crystal & space group & functional & remark & result \\
\hline
K₂CdZrO₄ & No. 82 & PBEsol & - & cell volume V (Z = 2) 297.2 Å³; volume per atom 18.57 Å³ \\
NiTi₂ & No. 225 & PBE & - & cell volume V (Z = 4) 200.4 Å³; volume per atom 16.70 Å³ \\
Mn₂PI & No. 166 & PBEsol & not the ground state & cell volume V (hexagonal axes, Z = 3) 208.0 Å³; volume per atom 17.33 Å³ \\
GeSn₂ & No. 156 & HISS & - & cell volume V (12 atoms) 364.9 Å³ \\
HfTiSi & No. 139 & HSE06 & - & cell volume V (12 atoms) 205.0 Å³ \\
Zr6PtPd & Pm-3 & r2SCAN+SOC & - & cell volume V (Z = 1) 162.4 Å³ \\
SrGe₂I₆ & No. 12 & rev-vdW-DF2 & - & cell volume V (18 atoms) 704.0 Å³ \\
Ir3Fe & P63/mmc & HSE06 & not the ground state; doubtful & cell volume V 110.4 Å³; number of atoms in the cell 8 \\
ordered Ge₀.₅Si₀.₅C & No. 156 & PET-MAD-S 1.6 (machine-learned potential) & - & cell volume V 44.57 Å³; number of atoms in the cell 4 \\
palladium disulfide & No. 58 & r2SCAN & - & cell volume V 106.7 Å³; number of formula units Z 2 \\
LaY₂CuO₆ & No. 6 & r2SCAN & - & cell volume V (10 atoms) 134.3 Å³ \\
eta-Ti₄Ni₂N & - & r2SCAN & - & cell volume V 1425 Å³; number of atoms in the cell 112 \\
SrCaAg₂AsP & No. 164 & r2SCAN & - & cell volume V 274.2 Å³; number of atoms in the cell 12 \\
Y₂Pt₃NiAl₂ & No. 156 & PBEsol & - & cell volume V 142.0 Å³; number of atoms in the cell 8; volume per atom 17.74 Å³ \\
β-molybdenum diboride & - & r2SCAN & - & cell volume V (hexagonal axes) 164.6 Å³; number of atoms in the cell 18 \\
HfZrNbS₆ & No. 156 & PBE+D3(BJ) & - & cell volume V (9 atoms) 184.2 Å³ \\
Pb₂TiSnO₆ & No. 107 & MACE-MPA-0+D3(BJ) (machine-learned potential) & - & cell volume V (20 atoms) 263.6 Å³; volume per atom 13.18 Å³ \\
Nb3N4 & C2/m & r2SCAN & - & cell volume V (Z = 12) 966.0 Å³ \\
V4Ru5Zn & R-3m & r2SCAN & - & cell volume V (hexagonal axes) 398.7 Å³; number of formula units Z 3 \\
Ru₂Ag₃As₅ & No. 2 & r2SCAN+rVV10 & - & cell volume V 1398 Å³; number of atoms in the cell 80 \\
HfVFe & No. 74 & r2SCAN & - & cell volume V 183.5 Å³; number of formula units Z 4 \\
delafossite silver aluminate & No. 166 & r2SCAN & - & cell volume V (hexagonal axes, Z = 3) 132.1 Å³ \\
Ba₂Sr₂AuBi₂ & No. 166 & r2SCAN+rVV10 & - & cell volume V (hexagonal axes, Z = 3) 803.9 Å³ \\
Li₄Cu₃AcF₁₂ & No. 204 & r2SCAN+U & - & cell volume V 422.4 Å³; number of formula units Z 2 \\
wurtzite copper(I) chloride & No. 186 & RPBE & - & cell volume V 85.87 Å³; number of atoms in the cell 4; volume per atom 21.47 Å³ \\
ScZr₃O & No. 221 & r2SCAN & - & cell volume V 93.90 Å³; number of atoms in the cell 5 \\
MnFe & Cmcm & r2SCAN & - & cell volume V (16 atoms) 163.2 Å³ \\
BaBi & No. 187 & PET-MAD-S 1.6 (machine-learned potential) & doubtful & cell volume V 179.9 Å³; number of formula units Z 2 \\
Lu₂Zn₁₇ & No. 166 & r2SCAN & - & cell volume V (hexagonal axes, 57 atoms) 863.4 Å³; volume per atom 15.15 Å³ \\
Hf₂OsCd & No. 129 & r2SCAN & - & cell volume V 154.3 Å³; number of formula units Z 2 \\
bismuthinite (Bi2S3) & Pnma & CHGNet 0.3.0+D3(BJ) (machine-learned potential) & - & cell volume V (Z = 4) 463.1 Å³ \\
InB2N3 & Cmc21 & PET-OMAD-S (machine-learned potential) & - & cell volume V (Z = 4) 199.2 Å³; volume per atom 8.300 Å³ \\